DFT results

B2 LuMg (Pm-3m) | optB88-vdW | cell volume 50.05 Å³ | number of formula units Z 1
Li5Pt (P-62m) | MACE-MPA-0 (machine-learned potential) | cell volume (6 atoms) 93.66 Å³
CsTlI2Br (P4/mmm) | DFT (PBE) | cell volume (5 atoms) 232.2 Å³ | volume per atom 46.45 Å³
Hf2Mn4Ga3C3 (Cmcm) | r2SCAN meta-GGA | cell volume (48 atoms) 601.9 Å³
TcOs2 (P63/mmc) | r2SCAN meta-GGA | cell volume 84.36 Å³ | number of atoms in the cell 6
RbAuF4 (Immm) | BEEF-vdW | cell volume 466.2 Å³ | number of formula units Z 4
ZrTiNi2Si2 (P-4m2) | DFT (PBEsol) | cell volume 89.95 Å³ | number of formula units Z 1
Co2GeSi (P21) | DFT (PBEsol) | cell volume 90.45 Å³ | number of formula units Z 2 | volume per atom 11.31 Å³
Cu2At3 (Imm2) | r2SCAN+rVV10 | cell volume (10 atoms) 325.1 Å³
Ti9Au2Si2C4N2 (R-3m) | r2SCAN meta-GGA | cell volume (hexagonal axes, Z = 3) 700.5 Å³ | volume per atom 12.29 Å³
ruthenarsenite (RuAs) | r2SCAN meta-GGA | cell volume (Z = 4) 121.8 Å³ | volume per atom 15.22 Å³
Co2Pd3Pt5Cu6 (P1) | EAM (force field) | cell volume (16 atoms) 211.9 Å³